We ran r²SCAN+U on Ca2TaWO6 (space group P21/c) (at 300 K) and found that its cubic anharmonic force as a percentage of the harmonic force at classical thermal displacements is 16, its percentage contribution of four-phonon processes to the scattering of heat-carrying phonons is 8 and its coherences' conductivity κ$_C$ as a percentage of total lattice thermal conductivity is 8.

When Sc vacancy in YSc3O6 (space group P21/m) (site 2e at 0.45 0.25 0.33, in the growth that favours it most) is calculated with r²SCAN with HSE06 band edges (remark: further charges may be stable), the formation energy for E$_F$ in the middle of the band gap is 1.76 eV.

When In4 Nd1 Ni1 (space group Cmcm, no. 63) is calculated with r2SCAN, the stiffness coefficient c$_{44}$ is 29.3 GPa, the stiffness coefficient c$_{55}$ is 51.2 GPa and the stiffness coefficient c$_{66}$ is 38.5 GPa.

We ran r²SCAN, against HSE06's band edges on a substitutional vanadium dopant in silicon and found that its acceptor ionization energy is 0.54 eV and its deepest defect level measured from the nearest band edge is 0.54 eV.

We ran r²SCAN+rVV10 on At4 Cl1 (space group P1, no. 1) and found that its E$_f$ is -0.1 eV per atom.

When Ge9 Si1 (space group I$\bar{4}$m2, no. 119) is calculated with r2SCAN, the E$_f$ is 0.0 eV per atom.

When Al4 Au1 Cu3 Y2 (space group P$\bar{4}$m2, no. 115) is calculated with r2SCAN, the CIE 1976 lightness is 75, the color coordinate a* is 15, the color parameter b* is 6 and the C* value in CIELAB color space is 16.

We ran HSE06 on a substitutional P dopant paired with F at an interstitial site in germanium and found that its pairing energy (positive = bound) for P$_{Ge}^{+1}$ + F$_{i}^{-1}$ ⇌ (P$_{Ge}$-F$_{i}$)$^{0}$ is 0.42 eV.

We ran r2SCAN on Al1 Au6 Ba2 Si1 (space group Immm, no. 71) and found that its Ba 5d partial density of states at the Fermi level per eV per Ba atom is 0.41, its Au 5d partial density of states at the Fermi level per eV per Au atom is 0.047, its Al 3p partial density of states at the Fermi level per eV per Al atom is 0.35 and its Si 3p partial density of states at the Fermi level per eV per Si atom is 0.34.

We ran HSE06 on SrLa3Rh4O12 (space group Pm) and found that its largest unsigned sphere-projected magnetic moment among rhodium sites is 0.23 Bohr magnetons and its largest unsigned sphere-projected magnetic moment among oxygen sites is 0.14 Bohr magnetons.

We ran r²SCAN+rVV10 with HSE06 band edges on cubic ZnGa$_2$O$_4$(110) on cuprite Cu$_2$O(110) and found that its VBM of the film relative to the substrate is -3.19 eV and its CBM of the film relative to the substrate is -0.73 eV.

When Sr3NiRh2O9 (space group P-3m1) is calculated with r²SCAN+U, the average Bader volume per Sr atom is 15.7 Å3, the average Bader volume per Ni atom is 7.9 Å3, the average Bader volume per Rh atom is 9.7 Å3 and the average Bader volume per O atom is 11.9 Å3.

When Cd1 Mg1 S3 Zn1 (space group P3m1, no. 156) is calculated with PBEsol on HSE06 bands+SOC, the μ$_h$ (⊥ c, 300 K) is 22.59 cm² V⁻¹ s⁻¹, the c-axis μ$_p$ at 300 K is 1.626 cm² V⁻¹ s⁻¹, the 300 K average hole mobility in the plane of the applied strain is 22.59 cm² V⁻¹ s⁻¹ and the μ$_h$ (300 K, perpendicular to the strained plane) is 1.626 cm² V⁻¹ s⁻¹.

When La3Ga2Ge2 (space group C2/m) is calculated with r2SCAN, the ε″ (interband, 0.5 eV) is 33, the ε″ (interband, 0.75 eV) is 30, the ε″ (interband, 1 eV) is 23, the ε″ (interband, 1.25 eV) is 17, the ε″ (interband, 1.5 eV) is 17 and the ε″ (interband, 2 eV) is 18.

We ran r2SCAN on the (001) surface of Na3Th(PO4)(P2O7) (space group P-1) (ending in half a plane of O over Na) and found that its energy of occupied surface states above the valence band maximum is 0.63 eV, its unoccupied surface-state position below the conduction band edge is 0.12 eV and its average surface stress (f$_{xx}$ + f$_{yy}$)/2 (positive in tension) is 1.5 N/m.

We ran PBEsol on copper germanide (space group I4/mmm, no. 139) and found that its shear modulus is 49 GPa and its elastic modulus is 132 GPa.

We ran AMSET without the carriers' screening of phonons (r²SCAN's bands fitted to HSE06's, with spin-orbit coupling) on InSbTe3 (space group R3m) and found that its Seebeck coefficient calculated with AMSET at 600 K and an electron concentration of 10¹⁹ cm⁻³ is -195 μV/K, its electron POP scattering rate at 600 K (undoped crystal) is 63.3 per ps, its fraction of electron scattering due to polar phonons in the pure crystal at 600 K is 71 % and its AMSET n-type conductivity at 600 K for n = 10¹⁹ cm⁻³ is 227 S/cm.

We ran PBEsol on B4 Co2 Mn1 (space group Immm, no. 71) and found that its E$_f$ is -0.4 eV per atom.

We ran r2SCAN on Ba2 Hf1 O4 (space group I4/mmm, no. 139) and found that its static relative permittivity is 29.

When Au1 Ce1 Cs1 Se3 (space group Cmcm, no. 63) is calculated with r²SCAN+rVV10, the main component V$_{zz}$ of the EFG tensor at Cs is 5.76 ×10²¹ V/m², the Cs quadrupolar asymmetry parameter η$_Q$ is 0.49, the magnitude of C$_Q$(Cs) is 0.477 MHz and the highest Cs NQR frequency is 0.100 MHz.

We ran r²SCAN+rVV10 on PdRhTe6 (space group R-3) and found that its CIE 1976 lightness is 85, its color coordinate a* is 2, its color parameter b* is 0.00 and its C* value in CIELAB color space is 2.

We ran r²SCAN+rVV10 on a rhombohedral Sb(0001)/orthorhombic GeAsSe(001) stack (remark: this method failed a lab check: work of separation) and found that its work of separation is 0.26 J m⁻².

We ran r²SCAN with the coupling to phonons on rock-salt ScSe (space group Fm-3m) and found that its electronic heat capacity coefficient calculated with r2SCAN, after any correction for spin-orbit interaction is 6.94 mJ/(mol K²).

We ran r2SCAN on C2 Cl3 Cs2 N1 O5 Ru1 (space group P$\bar{1}$, no. 2) and found that its nearest-neighbour O–N distance is 1.15 Å, its nearest-neighbour C–O distance is 1.22 Å, its nearest-neighbour Ru–N distance is 1.72 Å, its nearest-neighbour Ru–Cl distance is 2.38 Å and its nearest-neighbour Cs–O distance is 3.06 Å.